compound; space group; functional; volume of the conventional unit cell [Å³]; number of formula units Z
AgTi₃; Pm-3n; r²SCAN-L; 134.9; 2